Calculated properties

## Sc2AlN3 [P-3m1], +0.8% biaxial strain in the (0001) plane
r²SCAN results
wavenumber of the lowest-lying optical phonon at the Brillouin zone centre (negative if imaginary): 183.3 cm⁻¹
Tr(κL)/3 at 300 K: 18.19 W m-1 K-1
κph(300 K) perpendicular to the c axis: 17.83 W m-1 K-1
c-axis phonon thermal conductivity κph at T = 300 K: 18.90 W m-1 K-1
mean phonon thermal conductivity κph at 300 K, excluding phonon-isotope scattering: 18.19 W m-1 K-1